Calculated properties

According to PBEsol+DMFT, Ni3Co3Ga2 in Pmmm has a Sommerfeld parameter γ of 90.96 mJ/(mol K²).
At the PBEsol+DMFT level, Ti6IrS2 in P-62m shows a Sommerfeld parameter γ of 15.903 mJ/(mol K²).
At the PBEsol+DMFT level, TaRhCo4 in F-43m shows a Sommerfeld parameter γ of 64.44 mJ/(mol K²).
According to PBEsol+DMFT, Ti2VSi2 in P4/mbm has a Sommerfeld parameter γ of 7.580 mJ/(mol K²).
At the PBEsol+DMFT level, Hf$_{2}$Zr$_{2}$NbS$_{10}$ in P3m1 (at 1.5 GPa) shows a Sommerfeld parameter γ of 8.12 mJ/(mol K²).
According to PBEsol+DMFT, CoNiV$_{2}$Sb$_{4}$ in P-3m1 (-0.75% (0001) biaxial strain) has a Sommerfeld parameter γ of 23.424 mJ/(mol K²).
According to PBEsol+DMFT, Cr6PdPtN2 in Fm-3m (+6.75% shear strain between [001] and [110]) has a Sommerfeld parameter γ of 76.50 mJ/(mol K²).
According to PBEsol+DMFT, VWFe$_{4}$ in F-43m has a Sommerfeld parameter γ of 64.44 mJ/(mol K²).
According to PBEsol+DMFT, FeV in Pm-3m (-2% (001) biaxial strain) has a Sommerfeld parameter γ of 25.56 mJ/(mol K²).
At the PBEsol+DMFT level, Y$_{8}$Co$_{3}$CuS$_{4}$ in Cm shows a Sommerfeld parameter γ of 26.42 mJ/(mol K²).
At the PBEsol+DMFT level, RuCo$_{2}$Ni in R3m shows a Sommerfeld parameter γ of 48.84 mJ/(mol K²).
At the PBEsol+DMFT level, a (110) slab of LiNbFeSn in F-43m (thickness t = 8.6 Å) shows a Sommerfeld parameter γ of 22.376 mJ/(mol K²).